Computed values

When Al2SiC (#160) is calculated with DFT-r2SCAN, the transport spin polarization (negative if minority spins dominate) is 0.00 %, the smallest principal plasma frequency is 4.52 eV, the largest principal plasma frequency is 7.02 eV, the product of bulk resistivity and electron mean free path is 11.1 10⁻¹⁶ Ω m², the product of bulk resistivity and mean free path along the most favourable axis is 9.6 10⁻¹⁶ Ω m² and the ρλ along the worst axis is 16.3 10⁻¹⁶ Ω m². We ran DFT-HSE06 on TaRhTe4 (Pmn21) and found that its calculated Eg^SOC is 0.00 eV. When 8H-CdI2 (P3m1) is calculated with r²SCAN+rVV10, the ΔE_hull is 0.0 meV atom⁻¹, the crystal binding energy relative to isolated atoms is 2.12 eV/atom, the mass per unit volume is 5.65 g/cm3 and the energy of formation including the spin-orbit interaction is -0.696 eV/atom. Measurements on CdI2 (hexagonal) find a formation enthalpy of -203.3 kJ/mol (298 K). Measurements on CdI2 (phase not stated) find a cohesive energy of 1.82 eV per atom (heats of formation). Measurements on CdI2 (α, hexagonal) find a density of 5.67 g/cm³ (303 K). When Sc2OSe2 (#12) is calculated with DFT-r2SCAN, the n(Sc 3d) per atom summed over filled states is 1.4, the VBM-referenced center of mass of the occupied Sc 3d partial DOS is -2.97 eV, the n(O 2p) per atom summed over filled states is 4.9, the VBM-referenced center of mass of the occupied O 2p partial DOS is -3.96 eV, the n(Se 4p) per atom summed over filled states is 4.8 and the VBM-referenced center of mass of the occupied Se 4p partial DOS is -2.16 eV. We ran vdW-DF-cx on RbTiO5P (#33) and found that its isotropic shear modulus is 52.5 GPa, its Young's modulus of a randomly oriented polycrystal is 131 GPa, its Poisson coefficient ν in the isotropic approximation is 0.244, its C11 is 159 GPa, its C12 is 40.8 GPa and its C13 is 46.6 GPa. We ran r²SCAN+rVV10 on AgRbCsSb (#40) and found that its ΔE_hull is 10 meV atom⁻¹, its crystal binding energy relative to isolated atoms is 2.37 eV/atom, its mass per unit volume is 4.77 g/cm3 and its energy of formation including the spin-orbit interaction is -0.478 eV/atom. When TaLaNaKO5 (#129) (at 300 K) is calculated with DFT-r2SCAN, the cubic anharmonic force as a percentage of the harmonic force at classical thermal displacements is 16, the percentage share of four-phonon interactions in the scattering of heat-conducting phonons is 13 and the Wigner coherence term as a percentage of total κL is 13. We ran HSE06 + spin-orbit coupling on Al0.1875Ga0.8125As0.75P0.25/GaAs on GaAs(110) and found that its CBM of the second layer relative to the first layer is -0.195 eV, its VBM of the first layer relative to the second layer is -0.193 eV, its calculated energy gap of the first layer is 1.692 eV and its calculated energy gap of the second layer is 1.304 eV.